Compound & Symmetry & Theory & Result \\
\hline
3R delafossite YCuO$_2$ & - & DFT-r2SCAN & volume of the conventional unit cell (hexagonal axes, Z = 3) 183.7 Å³ \\
Sr$_3$In$_2$O$_5$Se & P4/mmm, #123 & SevenNet-0 (machine-learned potential) & unit cell volume (11 atoms) 199.1 Å³ \\
K$_2$TaBiO$_6$ & P4/mmm, #123 & MACE-MPA-0 (machine-learned potential) & unit cell volume (Z = 1) 142.9 Å³ \\
ScInN$_2$ & P3m1, #156 & RPBE & unit cell volume 62.22 Å³; number of formula units Z 1; volume per atom 15.56 Å³ \\
Ba$_2$SrTi$_2$O$_7$ & Cmmm, #65 & SevenNet-0 (machine-learned potential) & unit cell volume (Z = 4) 683.0 Å³ \\
SrIn$_3$ & Pm$\bar{3}$m, #221 & DFT-PBEsol & cell volume V (Z = 1) 107.8 Å³ \\
LaRuC2 & P41 & PET-OMAD-S (machine-learned potential) & unit cell volume (16 atoms) 236.1 Å³ \\
Mg$_3$Hg$_4$Se$_2$Te$_5$ & R3m, #160 & DFT-r2SCAN & unit-cell volume (hexagonal axes, 42 atoms) 1369 Å³; volume per atom 32.59 Å³ \\
Ba$_2$Bi$_2$S$_5$ & C2/m, #12 & DFT-PBEsol & unit cell volume (Z = 2) 528.5 Å³ \\
YRh$_2$B$_2$C & I4/mmm, #139 & DFT-PBEsol & volume of the conventional unit cell (12 atoms) 144.5 Å³; volume per atom 12.04 Å³ \\
Sc$_2$Ru$_3$Cu$_3$C$_2$ & P$\bar{4}$m2, #115 & DFT-PBE & unit cell volume 131.6 Å³; number of atoms in the cell 10 \\
GeC2Si3N8 & Pm & SevenNet-l3i5 (machine-learned potential) & cell volume V (14 atoms) 132.5 Å³ \\
Ge$_2$SiO$_4$(BO$_3$) & P1, #1 & r2SCAN+rVV10 & unit-cell volume 309.3 Å³; number of formula units Z 2 \\
CsHgInBr$_6$ & P312, #149 & MS-B86bl & cell volume (Z = 1) 390.4 Å³ \\
HfSnGeSiO$_8$ & Imm2, #44 & DFT-PBEsol & volume of the conventional unit cell 252.0 Å³; number of formula units Z 2 \\
Sr$_2$CaMoO$_6$ & I4/m, #87 & r2SCAN+D3(BJ) & volume of the conventional unit cell (Z = 2) 272.2 Å³; volume per atom 13.61 Å³ \\